DFT results

Crystal & Symmetry & Theory & Excess of the least direct gap over the band gap by DD-r2SCANH [eV] \\
\hline
orthorhombic Zr2MoO4(PO4)2 & Pbcn, #60 & DD-r²SCANH with spin-orbit coupling & 0.00 \\
orthorhombic MgTiSb2O8 & Cmm2, #35 & DD-r²SCANH with spin-orbit coupling & 0.03 \\
K3BiO3 & P213 & DD-r²SCANH with spin-orbit coupling & 0.02 \\
sinhalite (MgAlO(BO3)) & - & DD-r²SCANH & 0.00 \\
tetragonal RbLaSi(CN2)4 & I-4, #82 & DD-r²SCANH with spin-orbit coupling & 0.14 \\